Calculated properties

Q: What does r2SCAN give for Pu₄US₁₀ (I4/m)?
A: The unsigned on-site spin magnetic moment (U, w/ SOC) is 1.26 μ_B, the unsigned on-site spin magnetic moment (Pu, w/ SOC) is 4.07 μ_B, the unsigned on-site spin magnetic moment (S, w/ SOC) is 0.13 μ_B and the total spin magnetic moment with spin-orbit coupling is 17.29 μB per formula unit.

Q: What does r2SCAN give for CsPrC₂O₆ (P-1)?
A: The second-order elastic constant C24 is 9.0 GPa, the second-order elastic constant C25 is 3.0 GPa, the second-order elastic constant C26 is -3.1 GPa, the second-order elastic constant C34 is -1.2 GPa, the second-order elastic constant C35 is 1.1 GPa and the second-order elastic constant C36 is -1.1 GPa.

Task: estimate the the study of a defect in DD-RSH-CAM (with r2SCAN+rVV10's lattice and size correction) result for the arsenic vacancy (V_As) in MgKAs (P4/nmm).
Answer: donor level below the CBM (DD-RSH-CAM) 0.13 eV and separation of the deepest V_As level from E_V or E_C, whichever is closer (DD-RSH-CAM) 0.67 eV

Task: estimate the r2SCAN result for SnGa₃Ni₁₂ (P4/mmm).
Answer: Ni 3d partial density of states at the Fermi level per eV per Ni atom 0.61, Ga 4s partial density of states at the Fermi level per eV per Ga atom 0.11, Ga 4p partial density of states at the Fermi level per eV per Ga atom 0.14, Sn 5s partial density of states at the Fermi level per eV per Sn atom 0.088 and Sn 5p partial density of states at the Fermi level per eV per Sn atom 0.16

Q: What does r2SCAN give for ZrHfC₂ (P4/mmm) (remark: 100% if the elements aren't told apart)?
A: The fraction of the Wulff shape covered by the predominant {hkl} family is 67 %.

Task: estimate the r2SCAN result for Ti5Ir6Zn (Immm).
Answer: unscreened free-electron (Drude) plasma energy 4.22 eV, lowest principal unscreened plasma frequency 2.78 eV, lowest plasmon frequency 13.48 eV, solar absorptance α_s (opaque) 43 %, VLT (10 nm film) 15 % and width of the energy range where the principal components of Re ε differ in sign 0.00 eV

Q: What does r2SCAN with HSE06's shift give for a-Sb₀.₁₆Te₀.₄₄Se₀.₄ (remark: a learned potential made the glass)?
A: The refractive index n at λ = 1550 nm is 4.329.

Task: estimate the r2SCAN result for AlMnNd₃S₇(11-20) surface (P6₃) (top layer Nd, then NdS₂) (remark: 4f moments left out).
Answer: sphere-integrated magnetisation of the outermost manganese atoms 4.18 μ_B

Q: What does optB88-vdW give for GeSb2Te4 (I-4m2)?
A: The V/N is 33.6 Å3/atom.

Q: What does r2SCAN give for AuPd₂Nb (Pmmn)?
A: The colour parameter L* is 80, the a* is 0.00, the colour coordinate b* is 2 and the CIELAB chroma is 2.

Task: estimate the r2SCAN+rVV10 result for SrFrAt₃ (Cmcm).
Answer: main component V_zz of the EFG tensor at Fr 6.09 ×10²¹ V/m², asymmetry parameter of the electric field gradient at Fr 0.27, main component V_zz of the EFG tensor at Sr 0.82 ×10²¹ V/m², asymmetry parameter of the electric field gradient at Sr 0.80, magnitude of e²qQ/h at the Sr site 6.08 MHz and highest Sr NQR frequency 0.958 MHz

Task: estimate the r2SCAN+rVV10 with HSE06 band edges result for a nitrogen-for-phosphorus substitution (N_P) in In₄AsP₃ (P-43m) (in the growth that favours it most).
Answer: defect formation energy at mid-gap 1.53 eV

Task: estimate the r2SCAN+rVV10 result for C₁₇H₁₄N₄OS (P-1).
Answer: NN C–H separation 1.08 Å, NN C–O separation 1.22 Å, NN C–N separation 1.29 Å, nearest-neighbour spacing d(C–C) 1.38 Å and NN C–S separation 1.76 Å

Q: What does r2SCAN+rVV10 give for Pt-terminated delafossite-type PtCoO₂(0001) with a Rh(111) overlayer?
A: The W_sep is 5.37 J/m2, the W_ad (capped at 2γ_metal) is 5.34 J/m2, the contact angle θ is 0 deg and the equilibrium interface separation d_eq is 2.29 Å.

Task: estimate the r2SCAN+rVV10 result for cubic GaSb(100) on a tetragonal CdZnTe₂(001) [zincblende (100)] substrate, coincidence cell 4.
Answer: minimum film–substrate interatomic distance 2.59 Å

Q: What does PBEsol give for the neutral oxygen vacancy (V_O) (site 3 of 3) in sodium tantalate (Cmcm) (40-atom cell, from the pure elements)?
A: The E_f is 6.15 eV.

Task: estimate the PBEsol result for powellite (calcium molybdate) (+3% biaxial strain in the (110) plane, other dimensions held).
Answer: total (electronic + ionic) dielectric constant 13.6
Experiment gives unstrained CaMoO4 (I41/a) a static permittivity of 10.79.

Q: What does r2SCAN+rVV10 give for rock-salt thorium monoselenide?
A: The reflectivity (450 nm) is 21 %, the reflectivity (550 nm) is 64 %, the reflectivity (633 nm) is 76 % and the reflectivity (650 nm) is 77 %.

Task: estimate the r2SCAN + spin-orbit coupling result for free holes in SnSrTe₂ (P4/mmm) (remark: The undoped crystal's own electrons and holes change the coefficient by 10 μV/K or more up to 10¹⁸ per cm³ at 600 K and up to 10¹⁹ at 900 K, and the second set's often at heavier doping and lower temperature too. Those values hang on the gap, and on giving electrons and holes the same relaxation time. r2SCAN usually makes a gap too narrow. HSE06 gives these bands a gap of 0.50 eV).
Answer: thermoelectric power (TEP) at 600 K with doping of 1e+18 per cubic centimetre 344 μV K⁻¹, thermoelectric power (TEP) at 600 K with doping of 1e+19 per cubic centimetre 222 μV K⁻¹ and thermoelectric power (TEP) at 600 K with doping of 1e+20 per cubic centimetre 146 μV K⁻¹

Q: What does r2SCAN with HSE06 band edges give for Ga on N's site in La2GaN3 (C2/c) (site 4e at 0 0.99 0.25) (remark: further charges may be stable)?
A: The ZPL energy for hole capture by the +1 charge state is 1.43 eV, the reorganization energy for hole capture by the q = +1 defect is 0.54 eV, the average phonon energy for hole capture in charge state +1 is 35 meV, the lower limit of the Huang-Rhys parameter for hole capture at q = +1 is 15.4, the crossing-point barrier for nonradiative multiphonon hole capture by the center in charge state +1 is 0.37 eV and the peak emission energy E_em for hole capture at charge +1 (if radiative) is 0.90 eV.

Task: estimate the HSE06 result for Ga2TaSbO8 (Cmmm) (at 6 GPa).
Answer: calculated VBM–CBM gap 3.57 eV

Q: What does r2SCAN give for zinc orthoborate (C2/c)?
A: The second-order elastic constant C11 is 77.9 GPa, the second-order elastic constant C12 is 70.1 GPa, the second-order elastic constant C13 is 73.9 GPa, the second-order elastic constant C22 is 232 GPa, the second-order elastic constant C23 is 118 GPa and the second-order elastic constant C33 is 239 GPa.

Task: estimate the r2SCAN + spin-orbit coupling result for AlCuTeS (Cc).
Answer: intrinsic S at 900 K -524 μV K⁻¹

Q: What does BEEF-vdW give for NiCo₅Rh₄ (P-6m2) (+3% uniaxial strain along [11-20])?
A: The net magnetic moment μ is 1.07 μB per atom.

Task: estimate the r2SCAN result for CuIr₃La₂Ge₄ (P-4m2).
Answer: mean La Bader volume 20.6 Å³, mean Ir Bader volume 22.9 Å³, mean Cu Bader volume 14.4 Å³ and mean Ge Bader volume 15.8 Å³

Q: What does r2SCAN give for ZnLa₃ (P4/mmm)?
A: The La 5d partial density of states at the Fermi level per eV per La atom is 0.78, the La 4f partial density of states at the Fermi level per eV per La atom is 0.091 and the Zn 3d partial density of states at the Fermi level per eV per Zn atom is 0.013.

Task: estimate the r2SCAN+SOC result for SnCa₈GeP₂ (I4/mmm) (at 3 GPa).
Answer: V/N 27.8 Å3/atom

Q: What does r2SCAN give for Cr₄NiZnSe₈ (F-43m)?
A: The log-log slope of magnetic moment versus volume is 0.51.

Task: estimate the r2SCAN result for Cu₃Se₂ (R3m).
Answer: abs. cross section per particle volume (small sphere in water, 400–700 nm) 11 μm²/μm³ and abs. cross section per particle volume (small sphere in water, 700–1350 nm) 24 μm²/μm³

Q: What does r2SCAN give for Sr2MgZn3 (Fmmm)?
A: The V/N is 27.1 Å3/atom.

Q: What does r2SCAN+U give for SrMoO3 (C2/m)?
A: The mass density is 5.99 g/cm³.
In experiments on SrMoO3 (perovskite, Pm-3m), the density is 6.12 g/cm³ (from unit-cell volume).

Q: What does r2SCAN give for Zn₄Ir₃ (P6₃/m)?
A: The N(E_F) is 0.44 per eV per atom.